Within rMS-RPBEl, In4AsSb3 (space group Pmm2) is found to have a volume of the conventional unit cell of 273.2 Å³ and a number of formula units Z of 1. wurtzite BeSe (space group P63mc) was studied in GFN1-xTB (tight binding), where its volume of the conventional unit cell (4 atoms) equals 68.15 Å³. Within DFT-r2SCAN, La2Rh4NiPdB2 (space group I4/mmm) is found to have a unit cell volume of 305.8 Å³, a number of atoms in the cell of 20 and a volume per atom of 15.29 Å³. Cd3ZnS2Te2 (space group R3m) was studied in Stillinger-Weber (force field), where its cell volume V (hexagonal axes) equals 667.1 Å³, its number of formula units Z equals 3 and its volume per atom equals 27.79 Å³. Zr5C4 (space group C2/m) was studied in DFT-r2SCAN, where its unit cell volume equals 262.8 Å³ and its number of atoms in the cell equals 18. Within r2SCAN+rVV10, MgSnSeBr2 (space group Cmcm) is found to have a unit-cell volume (20 atoms) of 548.2 Å³. Within MACE-MPA-0 (machine-learned potential), Sr4ScNbS8 (space group C2/m) is found to have a unit cell volume (28 atoms) of 721.4 Å³ and a volume per atom of 25.77 Å³. AuLi4 (space group I4/m) was studied in MACE-MPA-0 (machine-learned potential), where its unit cell volume (Z = 2) equals 163.9 Å³ and its volume per atom equals 16.39 Å³. Within DFT-PBE, K2Mn2S3 (space group P21/m) is found to have a unit cell volume of 368.3 Å³ and a number of formula units Z of 2. Fe2AgGa3 (space group P4/mmm) was studied in MACE-MPA-0 (machine-learned potential) (remark: doubtful: it relaxed to a cell whose proportions differ from the given one's by over 8%), where its unit-cell volume equals 83.54 Å³ and its number of formula units Z equals 1. Within r2SCAN+rVV10, Fe3Rh2Sn (space group P-3m1) is found to have a cell volume (Z = 1) of 83.88 Å³. half-Heusler ScNiBi (space group F-43m) was studied in DFT-PBEsol, where its unit cell volume equals 234.5 Å³ and its number of formula units Z equals 4. ZnAlSbTe (space group R3m) was studied in DFT-r2SCAN, where its volume of the unit cell (hexagonal axes) equals 348.8 Å³ and its number of formula units Z equals 3. Zr3AlN (space group Cmcm) was studied in DFT-r2SCAN, where its unit cell volume (20 atoms) equals 349.8 Å³. Within DFT-PBEsol, Nb8Co (space group I4/mmm) is found to have a unit cell volume (18 atoms) of 299.9 Å³. Within HSEsol, CsRb3Te2 (space group P-4m2) is found to have a unit cell volume of 311.3 Å³, a number of atoms in the cell of 6 and a volume per atom of 51.88 Å³. Within DFT-HSE06, Mo2RuNi (space group P4/mmm) is found to have a volume of the conventional unit cell of 53.99 Å³ and a number of formula units Z of 1. Within MACE-MPA-0+D3(BJ) (machine-learned potential), Bi2Se2ICl (space group Pmn21) (remark: doubtful: it relaxed to a cell whose proportions differ from the given one's by over 8%) is found to have a unit-cell volume of 371.5 Å³, a number of atoms in the cell of 12 and a volume per atom of 30.96 Å³. Within DFT-r2SCAN, CaPb3Te4 (space group Pm-3m) is found to have a volume of the conventional unit cell of 275.3 Å³ and a number of formula units Z of 1. KHg2 (space group Imma) was studied in DFT-PBEsol, where its conventional cell volume equals 363.2 Å³ and its number of formula units Z equals 4. Within SevenNet-0 (machine-learned potential), melilite-type barium magnesium disilicate is found to have a cell volume V (24 atoms) of 378.8 Å³. Within DFT-PBE, Al6N5P (space group Cm) is found to have a cell volume of 288.2 Å³ and a number of atoms in the cell of 24. C2N4O4S3 (space group C2/c) was studied in HSE06+D3(BJ), where its volume of the unit cell (52 atoms) equals 796.1 Å³. silica (SiO2) (space group I41/amd) was studied in PET-OMAD-S+D3(BJ) (machine-learned potential), where its volume of the unit cell (12 atoms) equals 102.1 Å³.